Task: estimate the HSE06 + SOC result for electrons in C5H5Cs (space group Pnma, #62).
Answer: highest power factor over relaxation time (300 K) 11 ×10¹⁰ W/(m K² s), highest power factor over relaxation time (600 K) 30 ×10¹⁰ W/(m K² s) and highest power factor over relaxation time (900 K) 44 ×10¹⁰ W/(m K² s)

Task: estimate the r2SCAN with HSE06's shift result for amorphous Te-As-Ge (32 at.% As and 30 at.% Ge, balance Te) (remark: a learned potential made the glass; this method failed a lab check: Tauc gap, between like materials).
Answer: calculated Tauc gap 0.396 eV

Task: estimate the r2SCAN+rVV10 with HSE06 band edges result for SiGe(110) [F-43m] with a NbP(001) [I41md] overlayer (remark: this method failed a lab check: a barrier's change between two metals on one substrate).
Answer: electron barrier 0.867 eV and hole barrier 0.142 eV

Task: estimate the r²SCAN result for Na5TaO5 (space group C2/c, #15).
Answer: percent change of axes for 1 percent of volume (a) 0.26, percent change of axes for 1 percent of volume (b) 0.44 and percent change of axes for 1 percent of volume (c) 0.27

Task: estimate the r²SCAN result for orthorhombic As2O5.
Answer: shear modulus 46.2 GPa, Young's modulus 120 GPa, Poisson ratio 0.29, density 4.46 g/cm³, hydrostatic bulk modulus 88.6 GPa and universal anisotropy index 3.8
In the lab, it shows a bulk modulus of 78.1 GPa. In the lab, As2O5 (phase not stated) shows a density of 4.32 g/cm³ (described as amorphous powder).

Q: What does r2SCAN+rVV10 give for SnSO4 (space group P-1)?
A: The hole mass (at 6° from b) is 0.62 m_e, the hole mass (at 18° from c) is 1.1 m_e and the hole mass (at 18° from the normal to the bc plane) is 2.8 m_e.

Task: estimate the r²SCAN result for MgPdPtZn (space group F-43m).
Answer: unscreened plasma energy of free electrons 6.95 eV, lowest plasmon 15.49 eV, plasmonic quality −ε1/ε2 at 633 nm 0.76, sunlight absorbed by an opaque piece 29 %, daylight through a 10 nm film 36 % and mean interband ε2 from 800 to 2500 nm 25

Q: What does r²SCAN give for Cu2CdGeSeS3 (space group Cm, #8) (temperature: 300, carriers: electrons, doping: 19)?
A: The mobility of electrons at 300 K by AMSET along the second-best axis is 710 cm²/(V s), the share of polar phonons in the pure crystal's scattering of electrons at 300 K is 95 %, the rate at which polar phonons scatter electrons in the pure crystal at 300 K is 16.4 per ps, the mobility with 10¹⁹ electrons per cm³ at 300 K by AMSET is 478 cm²/(V s), the conductivity with 10¹⁹ electrons per cm³ at 300 K by AMSET is 766 S/cm and the peak power factor with electrons at 300 K by AMSET along the best axis is 8.1 μW/(cm K²).